Calculated properties

At the DFT-r2SCAN level, BeZnSn2As4 in I-4 (remark: doubtful) shows an isotropic average of the lattice thermal conductivity tensor at 300 K of 18.08 W/mK, a κ_lat ⊥ c at 300 K of 18.54 W/mK, a lattice thermal conductivity κL along c at 300 K of 17.17 W/mK and an average lattice thermal conductivity of the isotopically pure crystal at 300 K of 19.11 W/mK.